According to r2SCAN, the (111) Al$_4$Fe$_8$Tb surface (I4/mmm) has a surface formation energy of 1.99 J m-2. According to r2SCAN, the (01$\bar{1}$1) Mg$_7$O$_{12}$SrZn$_4$ surface (P3m1) has a surface formation energy of 0.74 J m-2. At the HISS level, the (11$\bar{2}$0) BaLa$_2$Pt surface (R$\bar{3}$m) (slab thickness = 8.4 Å) (remark: doubtful: it includes the strain energy of another functional's geometry) shows a surface formation energy of 0.67 J m-2. At the r2SCAN level, the (011) AlB$_{12}$LiMg$_2$Y$_2$ surface (Pnma) shows a surface formation energy of 2.16 J m-2. At the r2SCAN level, the (100) Ag$_8$AlCd$_{16}$Ga$_7$S$_{32}$ surface (Cm) shows a surface formation energy of 0.41 J m-2. At the r2SCAN level, a (331)-oriented surface of Ce$_2$Zr$_2$O$_7$ (cerium zirconate) (Fd$\bar{3}$m) (remark: may be polar) shows a surface formation energy of 1.23 J m-2. According to r2SCAN, the (100) ErPt$_2$Si surface (Pnma) has a surface formation energy of 1.66 J m-2. At the r2SCAN level, the (2$\bar{1}$$\bar{1}$1) AsCeGeO$_6$ surface (P312) shows a surface formation energy of 1.06 J m-2.